DFT results

GGA-PBEsol gives AgFeSe4Sn (#74) (remark: another spin order may be lower) a magnetic moment of 0.95 μB per formula unit. r2SCAN+rVV10 gives SrZn2Sb2 (P-3m1) a magnetic moment of 0.00 μB per formula unit. HSE06 hybrid DFT predicts that As2O5 (#14) has a magnetic moment of 0.00 μB per formula unit. GGA-PBEsol gives CaEu5Ga2Zn4 (#139) (remark: another spin order may be lower) a magnetic moment of 35.01 μB per formula unit. r2SCAN+U gives GeIn2NiO6 (#1) (remark: the magnetic order is undecided) a magnetic moment of 1.0 μB per formula unit. r2SCAN+rVV10 predicts that NaSbSe2 (C2/c) has a magnetic moment of 0.00 μB per formula unit. r2SCAN meta-GGA gives AgAlO6Ti2 (#148) a magnetic moment of 0.00 μB per formula unit. GGA-PBE gives LiRh2B2 (Fddd) a magnetic moment of 0.00 μB per formula unit. r2SCANh gives GaInMgO4 (#160) a magnetic moment of 0.00 μB per formula unit. rSCAN predicts that Se3Te3Ti2V (#156) (remark: another spin order may be lower) has a magnetic moment of 1.14 μB per formula unit. DFT-LDA gives Hf2S2Se4V (#8) (remark: another spin order may be lower) a magnetic moment of 1.14 μB per formula unit. r2SCAN meta-GGA gives GaHfTi2 (#123) a magnetic moment of 0.00 μB per formula unit. r2SCAN meta-GGA gives MgAlCH (#186) a magnetic moment of 0.00 μB per formula unit. r2SCAN+rVV10 predicts that Y5Bi3 (Pnma) has a magnetic moment of 0.00 μB per formula unit. r2SCAN meta-GGA gives Ba6Lu6Pd24RhZn8 (#221) a magnetic moment of 0.00 μB per formula unit. r2SCAN+rVV10 gives CaN (#12) a magnetic moment of 0.00 μB per formula unit. PBE+U predicts that Gd5Ge2Si (#63) (remark: another spin order may be lower) has a magnetic moment of 37.74 μB per formula unit. TASK gives InMnSn (#107) (remark: another spin order may be lower) a magnetic moment of 3.93 μB per formula unit. r2SCAN meta-GGA gives Y3O4F (C2/c) a magnetic moment of 0.00 μB per formula unit. r2SCAN meta-GGA predicts that CsCd2As4 (I4/mmm) has a magnetic moment of 0.00 μB per formula unit. r2SCAN meta-GGA predicts that O4PbRb4 (#2) has a magnetic moment of 0.00 μB per formula unit. r2SCAN meta-GGA predicts that Al17Mn7O32 (#215) has a magnetic moment of 5.29 μB per formula unit. r2SCAN+rVV10 predicts that Cl12CuMg5 (#12) has a magnetic moment of 1.00 μB per formula unit. r2SCAN meta-GGA gives L21 AlNi2Zr a magnetic moment of 0.00 μB per formula unit.